[r²SCAN] lithium tetrathioantimonate (I4̄2m, No. 121): energy above hull = 0.0 meV/atom, cohesive energy = 3.38 eV/atom, density = 2.58 g/cm³, formation energy with spin-orbit coupling = -0.987 eV/atom
[r2SCAN+rVV10] C₁₀H₉N₃ (P1̄, No. 2): energy above hull = 256 meV/atom, cohesive energy = 5.06 eV/atom, density = 1.34 g/cm³
[r²SCAN] RaAmF₅ (C2/c, No. 15) (remark: One compound that might be among its lowest competing phases, Ra4Am3F17 (structure by analogy, space group P1, with 48 atoms in its primitive cell), went uncalculated, so the energy above the hull may be too low): energy above hull = 0.0 meV/atom
[r2SCAN+U] CsFeP₄O₁₂ (P2₁, No. 4): energy above hull = 0.0 meV/atom, density = 3.23 g/cm³